Simulation summary

Within r²SCAN+rVV10, monoclinic C₂₀S₂F₁₄ (C2/m) is found to have a mean electron mass of 2.10 m_e. Within r2SCAN, Sc2MnCo2 (Immm) is found to have a mean Bader basin volume (Sc) of 11.4 Å³, a mean Bader basin volume (Mn) of 17.1 Å³ and a mean Bader basin volume (Co) of 19.8 Å³. orthorhombic La₇Rh₂Ge₂ (Imm2) was studied in r2SCAN, where its nearest neighbours (La–Rh) equals 2.68 Å and its nearest neighbours (La–Ge) equals 3.10 Å. tetragonal Pt₂PdGa (I4/mmm) was studied in PBEsol, where its net moment equals 0.00 μB/atom. Within r²SCAN with HSE06 band edges, the point defect Cr_In in orthorhombic barium indium oxide (site 4b at 0.25 0.56 0.03) (remark: further charges may be stable) is found to have a zero phonon line (hole capture at charge +1) of 1.22 eV, a relaxation energy (hole capture at charge +1) of 0.93 eV, a mean phonon energy (hole capture at charge +1) of 77 meV and a classical barrier to nonradiative capture (hole capture at charge +1) of 0.02 eV. orthorhombic CoCu₅ (Cmmm) (at 5 GPa) was studied in PBEsol, where its bulk modulus equals 199 GPa. Within HSE06, the (110) surface of YSc3O6 (Ia-3) (ending in O over ScO, O and 2 Y, from the bulk band edges) is found to have a surface ionization energy of 5.88 eV. N-type carriers in filled skutterudite ThOs₄As₁₂ was studied in r²SCAN with spin–orbit coupling (remark: The undoped crystal's own electrons and holes change the coefficient by 10 μV/K or more up to 10¹⁹ per cm³ at 600 K and up to 10²⁰ at 900 K, and the second set's often at heavier doping and lower temperature too. Those values, of which some even have their sign reversed, hang on the gap, and on giving electrons and holes the same relaxation time. r2SCAN usually makes a gap too narrow. HSE06 gives these bands a gap of 0.65 eV), where its Seebeck coefficient at 600 K (doping 1e+18 per cm³) equals -45 μV/K, its Seebeck coefficient at 600 K (doping 1e+19 per cm³) equals -523 μV/K, its Seebeck coefficient at 600 K (doping 1e+20 per cm³) equals -351 μV/K and its Seebeck coefficient at 600 K (doping 1e+21 per cm³) equals -162 μV/K. Sr3Os2O9 (R-3m) was studied in r2SCAN, where its states at Fermi level with spin-orbit coupling equals 0.44 per eV per atom. Within r2SCAN, InTi4N3 (P63/mmc) is found to have a net moment of 0.00 μB/atom. hexagonal Ca₇Cu₃ (P6₃mc) was studied in r2SCAN, where its volume equals 30.6 Å³/atom. rhombohedral Zr₃O (R32) was studied in r2SCAN, where its resistivity times mean free path along worst axis equals 59.3 ×10⁻¹⁶ Ω m². Within r²SCAN with HSE06 band edges, the point defect Alᵢ in cubic scandium sesquioxide is found to have a transition level above valence band (0/-1) of 5.07 eV and a transition level below conduction band (0/-1) of 0.63 eV. tetragonal Lu₅Sn₃O (I4/mcm) was studied in r2SCAN (remark: metallic, and in good metals electrons carry most of the heat), where its bulk over shear modulus equals 1.49, its longitudinal sound speed equals 3.84 km/s, its transverse sound speed equals 2.29 km/s, its mean sound speed equals 2.53 km/s, its Debye temperature equals 262 K and its minimum lattice thermal conductivity equals 0.57 W/(m K). monoclinic Pt(HF₂)F₄ (C2/m) was studied in r²SCAN+rVV10, where its distance to the next valence band of its spin equals 0.12 eV. Within r2SCAN, Sr2Ti2SbAsOF2 (I4mm) is found to have a field gradient Vzz (O) of -1.20 ×10²¹ V/m², a field gradient's asymmetry (O) of 0.09, a quadrupole coupling size (O) of 0.741 MHz, a highest NQR line (O) of 0.222 MHz, a field gradient Vzz (F) of 0.81 ×10²¹ V/m² and a field gradient's asymmetry (F) of 0.24.